First-principles data

delafossite AgAlO2 in R-3m by GGA-PBEsol => unit cell volume (hexagonal axes) 131.9 Å³, number of atoms in the cell 12, volume per atom 10.99 Å³
orthorhombic Pd₃FeLi₂ in Cmmm, no. 65 by r²SCAN => cell volume V 319.7 Å³, number of atoms in the cell 24, volume per atom 13.32 Å³
Zn2Mn2GeO8 in C2/m by r²SCAN => unit cell volume 271.2 Å³, number of formula units Z 2
hexagonal Ti₂PSb in P6₃/mmc, no. 194 by PET-OMat-S (machine-learned potential) => unit cell volume 144.9 Å³, number of formula units Z 2
Mg3HgZn4S8 in R3m by r²SCAN => cell volume V (hexagonal axes) 1028 Å³, number of formula units Z 3
monoclinic Rh₃SbTe₅ in Cm, no. 8 by r2SCAN+rVV10 => conventional cell volume 424.8 Å³, number of atoms in the cell 18, volume per atom 23.60 Å³
Rb4AsI in C2/m by r²SCAN => volume of the conventional unit cell (Z = 2) 626.6 Å³
tetragonal Bi₂LuO₄Cl in P4/mmm, no. 123 by r²SCAN => unit cell volume 131.8 Å³, number of atoms in the cell 8
rhombohedral PbSe in R3̄c, no. 167 by GGA-PBE => unit cell volume (hexagonal axes, 36 atoms) 1148 Å³
monoclinic Rh₄Ti₄As₃P in Pm, no. 6 by PET-OMat-S (machine-learned potential) => cell volume V 178.5 Å³, number of atoms in the cell 12
orthorhombic Sn₈PdSrBa₆O₂₄ in Pmm2, no. 25 by r2SCANh => conventional cell volume 559.2 Å³, number of formula units Z 1
Mg2CoTa2O8 in C2/c by r2SCAN+U => conventional cell volume 641.7 Å³, number of atoms in the cell 52